[r2SCAN] Mg4Au2Sn (space group R-3m, no. 166): absorption cross section per unit volume of a small sphere in water from 400 to 700 nm = 12 μm²/μm³, absorption cross section per unit volume of a small sphere in water from 700 to 1350 nm = 3.3 μm²/μm³
[r2SCAN] Sr3Nb2O7 (space group I4/mmm): absorption cross section per unit volume of a small sphere in water from 400 to 700 nm = 5.8 μm²/μm³, absorption cross section per unit volume of a small sphere in water from 700 to 1350 nm = 46 μm²/μm³
[r2SCAN] NbCuGa (space group I4/mmm, no. 139): absorption cross section per unit volume of a small sphere in water from 400 to 700 nm = 12 μm²/μm³, absorption cross section per unit volume of a small sphere in water from 700 to 1350 nm = 5.3 μm²/μm³
[r2SCAN] Ti8AlC4 (space group I4/m, no. 87): absorption cross section per unit volume of a small sphere in water from 400 to 700 nm = 14 μm²/μm³, absorption cross section per unit volume of a small sphere in water from 700 to 1350 nm = 6.3 μm²/μm³
[r2SCAN] Mg2ZrNb3N6 (space group C2/m, no. 12): absorption cross section per unit volume of a small sphere in water from 400 to 700 nm = 21 μm²/μm³, absorption cross section per unit volume of a small sphere in water from 700 to 1350 nm = 5.4 μm²/μm³
[r2SCAN] CaNiIn (space group C2/m, no. 12): absorption cross section per unit volume of a small sphere in water from 400 to 700 nm = 22 μm²/μm³, absorption cross section per unit volume of a small sphere in water from 700 to 1350 nm = 5.6 μm²/μm³
[r2SCAN] Y2Pt4AlSi3 (space group P-4m2): absorption cross section per unit volume of a small sphere in water from 400 to 700 nm = 23 μm²/μm³, absorption cross section per unit volume of a small sphere in water from 700 to 1350 nm = 7.1 μm²/μm³
[r2SCAN] Fe6Ge2Si (space group P-62m, no. 189): absorption cross section per unit volume of a small sphere in water from 400 to 700 nm = 16 μm²/μm³, absorption cross section per unit volume of a small sphere in water from 700 to 1350 nm = 3.8 μm²/μm³